Simulation summary

At the PBEsol+DMFT level, Hf₂VS₅Te in P3m1, No. 156 shows a maximum PM-phase persistent d-shell moment of 1.212 μB, a largest unscreened (instantaneous) d-shell local moment of 2.001 μB and a quasiparticle mass enhancement of 2.160.
According to PBEsol+DMFT, HfV₂N in P4/nmm, No. 129 (in the HfTa₂N lattice) has a maximum PM-phase persistent d-shell moment of 1.347 μB, a largest unscreened (instantaneous) d-shell local moment of 2.329 μB and a quasiparticle mass enhancement of 2.220.
According to PBEsol+DMFT, beta-Cr₂N in P-31m, No. 162 (at 12 gigapascals) has a maximum PM-phase persistent d-shell moment of 0.419 μB, a largest unscreened (instantaneous) d-shell local moment of 2.031 μB and a quasiparticle mass enhancement of 1.502.
According to PBEsol+DMFT, FeS₂I in C2/m, No. 12 has a maximum PM-phase persistent d-shell moment of 0.564 μB, a largest unscreened (instantaneous) d-shell local moment of 1.651 μB and a quasiparticle mass enhancement of 1.546.
According to PBEsol+DMFT, ordered Co₂Hf₀.₅Zr₀.₅Ge₂ in Cmmm, No. 65 has a maximum PM-phase persistent d-shell moment of 0.186 μB, a largest unscreened (instantaneous) d-shell local moment of 1.389 μB and a quasiparticle mass enhancement of 1.319.
At the PBEsol+DMFT level, Nb₂MoCrN₄ in Pm, No. 6 shows a maximum PM-phase persistent d-shell moment of 2.255 μB and a largest unscreened (instantaneous) d-shell local moment of 2.697 μB.
According to PBEsol+DMFT, Hf₄NbWSe₆Te₆ in P1, No. 1 has a maximum PM-phase persistent d-shell moment of 0.183 μB, a largest unscreened (instantaneous) d-shell local moment of 1.702 μB and a quasiparticle mass enhancement of 1.030.
At the PBEsol+DMFT level, TiW2N3 in Cm shows a maximum PM-phase persistent d-shell moment of 0.005 μB, a largest unscreened (instantaneous) d-shell local moment of 1.438 μB and a quasiparticle mass enhancement of 1.033.
According to PBEsol+DMFT, Fe2B in I4/mcm has a maximum PM-phase persistent d-shell moment of 0.866 μB, a largest unscreened (instantaneous) d-shell local moment of 1.929 μB and a quasiparticle mass enhancement of 2.110.
At the PBEsol+DMFT level, V₃Te₄ in C2/m, No. 12 shows a maximum PM-phase persistent d-shell moment of 2.335 μB and a largest unscreened (instantaneous) d-shell local moment of 2.762 μB.
According to PBEsol+DMFT, TiGeTe in P4/nmm has a maximum PM-phase persistent d-shell moment of 0.083 μB, a largest unscreened (instantaneous) d-shell local moment of 1.622 μB and a quasiparticle mass enhancement of 1.124.
According to PBEsol+DMFT, MgMnMo₂O₈ in P2, No. 3 (1/1 superlattice) has a maximum PM-phase persistent d-shell moment of 4.717 μB and a largest unscreened (instantaneous) d-shell local moment of 4.748 μB.
At the PBEsol+DMFT level, FeB in P-6m2, No. 187 (+1.5% isotropic strain within the (11-20) plane) shows a maximum PM-phase persistent d-shell moment of 0.189 μB, a largest unscreened (instantaneous) d-shell local moment of 1.649 μB and a quasiparticle mass enhancement of 1.409.
According to PBEsol+DMFT, FeCuN in P4/nmm, No. 129 (at 4 gigapascals) has a maximum PM-phase persistent d-shell moment of 4.073 μB and a largest unscreened (instantaneous) d-shell local moment of 4.174 μB.
At the PBEsol+DMFT level, the (11-20) surface of Cs2NaMnH6 in P-3m1 (6.2 Å film) shows a maximum PM-phase persistent d-shell moment of 3.435 μB and a largest unscreened (instantaneous) d-shell local moment of 3.610 μB.
According to PBEsol+DMFT, CrTe in I-4m2, No. 119 (remark: not the ground state) has a maximum PM-phase persistent d-shell moment of 4.180 μB and a largest unscreened (instantaneous) d-shell local moment of 4.277 μB.
According to PBEsol+DMFT, Pb2Mn2STe3 in C2/m (on the lattice of Pb2Cd2STe3) has a maximum PM-phase persistent d-shell moment of 4.861 μB and a largest unscreened (instantaneous) d-shell local moment of 4.876 μB.
At the PBEsol+DMFT level, MnCrB₂ in P2/c, No. 13 (2/2 superlattice) shows a maximum PM-phase persistent d-shell moment of 0.656 μB, a largest unscreened (instantaneous) d-shell local moment of 2.010 μB and a quasiparticle mass enhancement of 1.568.
At the PBEsol+DMFT level, a (110) film of Ti2WRh (about 9 Å thick, with Cr for the outermost Ti) shows a maximum PM-phase persistent d-shell moment of 1.715 μB, a largest unscreened (instantaneous) d-shell local moment of 2.665 μB and a quasiparticle mass enhancement of 2.373.
According to PBEsol+DMFT, a neutral chromium interstitial in MnCr₂GeSe₆ in R3, No. 146 (supercell of 30 atoms) has a maximum PM-phase persistent d-shell moment of 4.247 μB and a largest unscreened (instantaneous) d-shell local moment of 4.318 μB.
At the PBEsol+DMFT level, Fe₁₃Ir₃ in P4/mmm, No. 123 shows a maximum PM-phase persistent d-shell moment of 2.325 μB and a largest unscreened (instantaneous) d-shell local moment of 2.635 μB.
According to PBEsol+DMFT, NiGeN₂ in P6₃/mmc, No. 194 has a maximum PM-phase persistent d-shell moment of 0.018 μB, a largest unscreened (instantaneous) d-shell local moment of 1.179 μB and a quasiparticle mass enhancement of 1.075.
According to PBEsol+DMFT, ScFeIn in I4mm, No. 107 has a maximum PM-phase persistent d-shell moment of 0.818 μB, a largest unscreened (instantaneous) d-shell local moment of 1.910 μB and a quasiparticle mass enhancement of 2.377.
According to PBEsol+DMFT, V7Cu in I4/mmm has a maximum PM-phase persistent d-shell moment of 0.309 μB, a largest unscreened (instantaneous) d-shell local moment of 1.944 μB and a quasiparticle mass enhancement of 1.341.